ordered Y2LiIn0.5Ga0.5 (No. 166) was studied in PET-OMat-S (machine-learned potential), where its cell volume (hexagonal axes) equals 593.2 Å³ and its number of atoms in the cell equals 24.
Within r2SCAN+U, CrOsO4 (P2/c) is found to have a volume of the unit cell of 123.2 Å³ and a number of atoms in the cell of 12.
IrWTa2 (No. 225) was studied in mBEEF, where its cell volume V equals 253.6 Å³ and its number of atoms in the cell equals 16.
Within SCAN, GaTi2N MAX phase is found to have a unit cell volume (8 atoms) of 102.2 Å³.
V2TiHfO8 (No. 21) was studied in MACE-MPA-0 (machine-learned potential), where its cell volume V equals 294.2 Å³ and its number of formula units Z equals 2.
Within PET-OMAD-S (machine-learned potential), ScGaN2 (P3m1) is found to have a unit-cell volume of 51.07 Å³, a number of formula units Z of 1 and a volume per atom of 12.77 Å³.
Within DFT-PBEsol, Mo6As5P (No. 189) is found to have a conventional cell volume of 186.2 Å³, a number of atoms in the cell of 12 and a volume per atom of 15.52 Å³.
Within HISS, Ba2PdO3 (Immm) is found to have a cell volume (Z = 2) of 206.6 Å³.
Within DFT (r2SCAN), CsLaTe2 (R3m) is found to have a conventional cell volume (hexagonal axes) of 528.9 Å³ and a number of atoms in the cell of 12.
Ga3La (No. 12) was studied in DFT (r2SCAN), where its cell volume V equals 344.5 Å³, its number of atoms in the cell equals 16 and its volume per atom equals 21.53 Å³.
HgIO3 (No. 2) was studied in r2SCAN+rVV10, where its unit-cell volume (Z = 2) equals 178.1 Å³ and its volume per atom equals 17.81 Å³.
Within r2SCAN+D3(BJ), V2SnS6 (No. 12) is found to have a volume of the conventional unit cell of 353.9 Å³ and a number of formula units Z of 2.
Within SCAN, FeB-type TiSi is found to have a volume of the unit cell (8 atoms) of 117.4 Å³ and a volume per atom of 14.67 Å³.
MoTaHf2S4Se4 (No. 12) was studied in r2SCAN+D3(BJ) (remark: not the ground state), where its unit cell volume equals 538.6 Å³ and its number of atoms in the cell equals 24.
Within hybrid DFT (HSE06), HfKTe2 (No. 160) is found to have a cell volume (hexagonal axes, 12 atoms) of 371.8 Å³.
Within DFT (r2SCAN), Nb7LaO12 (No. 14) is found to have a unit cell volume of 997.6 Å³, a number of atoms in the cell of 80 and a volume per atom of 12.47 Å³.
CeTiS2 (P-3m1) was studied in DFT-PBE, where its unit cell volume (Z = 1) equals 75.64 Å³.
Within DFT (r2SCAN), Ru4Tm3Ge13 (No. 223) is found to have a conventional cell volume of 715.6 Å³, a number of formula units Z of 2 and a volume per atom of 17.89 Å³.
Within MACE-MPA-0 (machine-learned potential), PtMn3 (No. 194) is found to have a unit cell volume (8 atoms) of 108.4 Å³ and a volume per atom of 13.55 Å³.
NiMg2Si (No. 194) was studied in DFT-PBEsol, where its cell volume equals 123.8 Å³, its number of formula units Z equals 2 and its volume per atom equals 15.47 Å³.
Within r2SCAN+rVV10, NbCu3Se2S2 (No. 216) is found to have a cell volume V of 1353 Å³ and a number of atoms in the cell of 64.
Within r2SCAN+rVV10, SbB5As4O20 (No. 82) is found to have a cell volume V of 690.0 Å³ and a number of formula units Z of 2.
AlGa2P3 (No. 156) was studied in PET-OMAD-S (machine-learned potential), where its conventional cell volume (6 atoms) equals 121.4 Å³.
MnBi2Te4 (No. 166) was studied in r2SCAN+rVV10, where its unit-cell volume (hexagonal axes, 21 atoms) equals 670.9 Å³.